DFT results

hafnium disulphide (HfS2) (R-3m, rhombohedral) by PET-OMat-S+D3(BJ) (machine-learned potential) → cell volume (hexagonal axes) 198.3 Å³, number of formula units Z 3
Ti12Al6CN5 (P-31m) by r²SCAN → unit-cell volume (24 atoms) 317.1 Å³